| crystal | space group | method | result |
|---|---|---|---|
| Cs$_2$Te | Fm-3m, #225 | r2SCAN+D3(BJ) | unit cell volume (12 atoms) 704.8 Å³; volume per atom 58.73 Å³ |
| Ca$_2$RbCsI$_6$ | P4/mmm, #123 | GGA-PBEsol | unit cell volume 449.6 Å³; number of formula units Z 1 |
| Mg2Zn3TeS4 | P21 | r²SCAN | unit cell volume 449.2 Å³; number of atoms in the cell 20; volume per atom 22.46 Å³ |
| SrIrGe3 | Fmm2 | GGA-PBEsol | unit cell volume (20 atoms) 397.7 Å³; volume per atom 19.89 Å³ |